First-principles data

- alpha-mercuric iodide(114) surface, top layer half a layer of I, then half a layer of Hg, half a layer of I and I: r²SCAN+rVV10 tensile surface stress averaged over directions 0.0 N/m
- Ca2Fe2Ge2C(100) surface (C2/m), top layer half a layer of C, then Ca: r2SCAN meta-GGA tensile surface stress averaged over directions 0.8 N/m
- B1 lanthanum phosphide(111) surface, top layer half a layer of La, then P: r²SCAN+rVV10 tensile surface stress averaged over directions -0.5 N/m
- β-V2N (P-31m), (10-10) surface, ending in half a plane of V2N over V2N: r2SCAN meta-GGA tensile surface stress averaged over directions 0.5 N/m
- KCuUS3(010) surface (Cmcm), top layer K, then 2 S: r2SCAN meta-GGA tensile surface stress averaged over directions -0.3 N/m
- ZnO (zinc oxide) (P63mc), (11-20) surface plane, top layer ZnO, then ZnO: r2SCAN meta-GGA tensile surface stress averaged over directions -0.5 N/m
- Cd3O2S(010) surface (Cc), top layer CdO, then S: r2SCAN meta-GGA tensile surface stress averaged over directions 0.0 N/m
- Pt3Sb(112) surface (I4/mmm), top layer half a layer of Pt, then Pt: r2SCAN meta-GGA tensile surface stress averaged over directions 4.6 N/m